* hexagonal InGaTe2 in #187: PBE+D3(BJ) volume of the conventional unit cell 260.0 Å³, number of formula units Z 2
* tetragonal MgCaGe2P4 in #82: r²SCAN+SOC unit cell volume 365.7 Å³, number of formula units Z 2